{"formula": "Sr2CuAuP2", "sg": "P-6m2", "xc": "r2SCAN meta-GGA", "Sr 4d projected DOS at the Fermi level (states/eV per Sr atom)": 0.18, "Cu 3d projected DOS at the Fermi level (states/eV per Cu atom)": 0.005, "Au 5d projected DOS at the Fermi level (states/eV per Au atom)": 0.028, "P 3p projected DOS at the Fermi level (states/eV per P atom)": 0.050}
{"formula": "Sc3Ru2Si4", "sg": "C2/m", "xc": "r2SCAN meta-GGA", "Sc 3d projected DOS at the Fermi level (states/eV per Sc atom)": 0.58, "Ru 4d projected DOS at the Fermi level (states/eV per Ru atom)": 0.60, "Si 3p projected DOS at the Fermi level (states/eV per Si atom)": 0.24}
{"formula": "SnSbAs", "sg": "P3m1", "xc": "r²SCAN+rVV10", "Sn 5s projected DOS at the Fermi level (states/eV per Sn atom)": 0.058, "Sn 5p projected DOS at the Fermi level (states/eV per Sn atom)": 0.45, "Sb 5s projected DOS at the Fermi level (states/eV per Sb atom)": 0.050, "Sb 5p projected DOS at the Fermi level (states/eV per Sb atom)": 0.59, "As 4s projected DOS at the Fermi level (states/eV per As atom)": 0.069, "As 4p projected DOS at the Fermi level (states/eV per As atom)": 0.34}
{"formula": "Ba2BiO4", "sg": "I4/mmm", "xc": "r2SCAN meta-GGA", "Ba 5d projected DOS at the Fermi level (states/eV per Ba atom)": 0.014, "Bi 6s projected DOS at the Fermi level (states/eV per Bi atom)": 0.19, "Bi 6p projected DOS at the Fermi level (states/eV per Bi atom)": 0.042, "O 2p projected DOS at the Fermi level (states/eV per O atom)": 0.11}
{"formula": "Ni2Zn", "sg": "Pnma", "xc": "r2SCAN meta-GGA", "Ni 3d projected DOS at the Fermi level (states/eV per Ni atom)": 0.65, "Zn 3d projected DOS at the Fermi level (states/eV per Zn atom)": 0.012}
{"formula": "VCoP2", "sg": "Pmc21", "xc": "r2SCAN meta-GGA", "V 3d projected DOS at the Fermi level (states/eV per V atom)": 0.61, "Co 3d projected DOS at the Fermi level (states/eV per Co atom)": 0.38, "P 3p projected DOS at the Fermi level (states/eV per P atom)": 0.075}
{"formula": "NiRhCu3", "sg": "Cc", "xc": "r2SCAN meta-GGA", "Ni 3d projected DOS at the Fermi level (states/eV per Ni atom)": 1.18, "Rh 4d projected DOS at the Fermi level (states/eV per Rh atom)": 1.40, "Cu 3d projected DOS at the Fermi level (states/eV per Cu atom)": 0.17}
{"formula": "ZrCr2Al4", "sg": "I4/mmm", "xc": "r2SCAN meta-GGA", "Zr 4d projected DOS at the Fermi level (states/eV per Zr atom)": 0.38, "Cr 3d projected DOS at the Fermi level (states/eV per Cr atom)": 0.20, "Al 3p projected DOS at the Fermi level (states/eV per Al atom)": 0.055}
{"formula": "CaNi2Al", "sg": "P6_3/mmc", "xc": "r2SCAN meta-GGA", "Ca 3d projected DOS at the Fermi level (states/eV per Ca atom)": 0.25, "Ni 3d projected DOS at the Fermi level (states/eV per Ni atom)": 0.54, "Al 3p projected DOS at the Fermi level (states/eV per Al atom)": 0.54}
{"formula": "SrIn3Al", "sg": "I4mm", "xc": "r2SCAN meta-GGA", "Sr 4d projected DOS at the Fermi level (states/eV per Sr atom)": 0.14, "In 5s projected DOS at the Fermi level (states/eV per In atom)": 0.043, "In 5p projected DOS at the Fermi level (states/eV per In atom)": 0.14, "Al 3p projected DOS at the Fermi level (states/eV per Al atom)": 0.18}
{"formula": "MgPtZn2", "sg": "I4/mmm", "xc": "r2SCAN meta-GGA", "Pt 5d projected DOS at the Fermi level (states/eV per Pt atom)": 0.13, "Zn 3d projected DOS at the Fermi level (states/eV per Zn atom)": 0.005}
{"formula": "YScCuIn", "sg": "F-43m", "xc": "r2SCAN meta-GGA", "Y 4d projected DOS at the Fermi level (states/eV per Y atom)": 0.85, "Sc 3d projected DOS at the Fermi level (states/eV per Sc atom)": 1.11, "Cu 3d projected DOS at the Fermi level (states/eV per Cu atom)": 0.11, "In 5s projected DOS at the Fermi level (states/eV per In atom)": 0.005, "In 5p projected DOS at the Fermi level (states/eV per In atom)": 0.12}
{"formula": "Ti2Pt4Zn3", "sg": "C2/m", "xc": "r2SCAN meta-GGA", "Ti 3d projected DOS at the Fermi level (states/eV per Ti atom)": 0.90, "Pt 5d projected DOS at the Fermi level (states/eV per Pt atom)": 0.17, "Zn 3d projected DOS at the Fermi level (states/eV per Zn atom)": 0.010}
{"formula": "Zr2CuSi2", "sg": "C2/m", "xc": "r2SCAN meta-GGA", "Zr 4d projected DOS at the Fermi level (states/eV per Zr atom)": 0.77, "Cu 3d projected DOS at the Fermi level (states/eV per Cu atom)": 0.12, "Si 3p projected DOS at the Fermi level (states/eV per Si atom)": 0.14}
{"formula": "La4Fe3IrSi4", "sg": "P-4m2", "xc": "r2SCAN meta-GGA", "La 5d projected DOS at the Fermi level (states/eV per La atom)": 0.86, "La 4f projected DOS at the Fermi level (states/eV per La atom)": 0.083, "Fe 3d projected DOS at the Fermi level (states/eV per Fe atom)": 0.92, "Ir 5d projected DOS at the Fermi level (states/eV per Ir atom)": 0.16, "Si 3p projected DOS at the Fermi level (states/eV per Si atom)": 0.17}
{"formula": "Ti5PdPt2", "sg": "P-4m2", "xc": "r2SCAN meta-GGA", "Ti 3d projected DOS at the Fermi level (states/eV per Ti atom)": 0.92, "Pd 4d projected DOS at the Fermi level (states/eV per Pd atom)": 0.22, "Pt 5d projected DOS at the Fermi level (states/eV per Pt atom)": 0.22}
{"formula": "Sr2PdZn4Ga3", "sg": "P-4m2", "xc": "r2SCAN meta-GGA", "Sr 4d projected DOS at the Fermi level (states/eV per Sr atom)": 0.44, "Pd 4d projected DOS at the Fermi level (states/eV per Pd atom)": 0.23, "Zn 3d projected DOS at the Fermi level (states/eV per Zn atom)": 0.013, "Ga 4s projected DOS at the Fermi level (states/eV per Ga atom)": 0.039, "Ga 4p projected DOS at the Fermi level (states/eV per Ga atom)": 0.58}
{"formula": "Sc2Cr4Ga3C3", "sg": "C2/c", "xc": "r2SCAN meta-GGA", "Sc 3d projected DOS at the Fermi level (states/eV per Sc atom)": 0.26, "Cr 3d projected DOS at the Fermi level (states/eV per Cr atom)": 0.63, "Ga 4s projected DOS at the Fermi level (states/eV per Ga atom)": 0.022, "Ga 4p projected DOS at the Fermi level (states/eV per Ga atom)": 0.15, "C 2p projected DOS at the Fermi level (states/eV per C atom)": 0.13}
{"formula": "ordered ScSb0.8As0.2", "sg": "I4/mmm", "xc": "r2SCAN meta-GGA", "Sc 3d projected DOS at the Fermi level (states/eV per Sc atom)": 0.18, "Sb 5s projected DOS at the Fermi level (states/eV per Sb atom)": 0.001, "Sb 5p projected DOS at the Fermi level (states/eV per Sb atom)": 0.086, "As 4s projected DOS at the Fermi level (states/eV per As atom)": 0.00, "As 4p projected DOS at the Fermi level (states/eV per As atom)": 0.052}
{"formula": "Nb6CS2", "sg": "P2_1/c", "xc": "r2SCAN meta-GGA", "Nb 4d projected DOS at the Fermi level (states/eV per Nb atom)": 0.62, "C 2p projected DOS at the Fermi level (states/eV per C atom)": 0.11, "S 3p projected DOS at the Fermi level (states/eV per S atom)": 0.062}
{"formula": "CaPd3Zn2", "sg": "P6/mmm", "xc": "r2SCAN meta-GGA", "Ca 3d projected DOS at the Fermi level (states/eV per Ca atom)": 0.24, "Pd 4d projected DOS at the Fermi level (states/eV per Pd atom)": 0.13, "Zn 3d projected DOS at the Fermi level (states/eV per Zn atom)": 0.008}
{"formula": "Nb4SiB", "sg": "P4/mcc", "xc": "r2SCAN meta-GGA", "Nb 4d projected DOS at the Fermi level (states/eV per Nb atom)": 0.58, "Si 3p projected DOS at the Fermi level (states/eV per Si atom)": 0.067, "B 2p projected DOS at the Fermi level (states/eV per B atom)": 0.089}
{"formula": "PtAsS4", "sg": "C2/m", "xc": "r²SCAN+rVV10", "Pt 5d projected DOS at the Fermi level (states/eV per Pt atom)": 0.29, "As 4s projected DOS at the Fermi level (states/eV per As atom)": 0.56, "As 4p projected DOS at the Fermi level (states/eV per As atom)": 0.038, "S 3p projected DOS at the Fermi level (states/eV per S atom)": 0.56}
{"formula": "Zr3O", "sg": "R32", "xc": "r2SCAN meta-GGA", "Zr 4d projected DOS at the Fermi level (states/eV per Zr atom)": 0.44, "O 2p projected DOS at the Fermi level (states/eV per O atom)": 0.020}